Calculated properties

We ran r2SCAN+U on Ba3Ni2O5 in Cmcm and found that its unit cell volume (Z = 4) is 684.4 Å³.
We ran SevenNet-l3i5 (machine-learned potential) on NbSiC2 in P63mc and found that its unit cell volume (Z = 2) is 99.33 Å³ and its volume per atom is 12.42 Å³.
We ran r²SCAN on Hf3CuAu2In3 in P-4m2 and found that its volume of the unit cell (Z = 2) is 383.9 Å³ and its volume per atom is 21.33 Å³.
We ran r2SCAN+U on cubic yttrium oxide and found that its cell volume V is 1194 Å³ and its number of atoms in the cell is 80.
We ran PET-OMat-S (machine-learned potential) on Fe2Pt2PdNi3 in C2/m and found that its cell volume is 208.8 Å³, its number of atoms in the cell is 16 and its volume per atom is 13.05 Å³.
When K2NiF4-type barium orthoplumbate is calculated with r2SCAN0, the unit cell volume is 242.6 Å³ and the number of formula units Z is 2.
When indium gallium nitride (InGaN2) in P-4m2, No. 115 is calculated with GFN1-xTB (tight binding), the unit-cell volume is 59.33 Å³, the number of formula units Z is 1 and the volume per atom is 14.83 Å³.
When chromium tantalate (CrTaO4) in I4_1md, No. 109 is calculated with CHGNet 0.3.0 (machine-learned potential), the cell volume V (24 atoms) is 271.6 Å³.
When Hg4SSe2Te in P-4m2 is calculated with MACE-MPA-0+D3(BJ) (machine-learned potential), the volume of the unit cell is 240.9 Å³ and the number of formula units Z is 1.
When In4NP3 in Cm, No. 8 is calculated with SOGGA, the volume of the conventional unit cell is 357.3 Å³ and the number of formula units Z is 2.
When Be3I4Br2 in Pna2_1, No. 33 is calculated with HSE06+D3, the conventional cell volume is 1096 Å³, the number of atoms in the cell is 36 and the volume per atom is 30.45 Å³.
When Ta2NiAs in P21/m is calculated with r²SCAN, the conventional cell volume (8 atoms) is 121.5 Å³.
We ran r2SCAN+rVV10 on C10H10AgF6N4PS in P2_12_12, No. 18 and found that its cell volume V (66 atoms) is 679.8 Å³.
When CsAsI4 in Cmmm, No. 65 is calculated with PBEsol, the unit cell volume is 579.7 Å³ and the number of atoms in the cell is 12.
When the Mn-In-Al compound MnInAl in Fmmm, No. 69 is calculated with PET-OMat-S (machine-learned potential), the cell volume V is 442.1 Å³ and the number of formula units Z is 8.
When MnFe2Ni3 in Amm2 is calculated with PBEsol, the unit cell volume is 130.3 Å³ and the number of formula units Z is 2.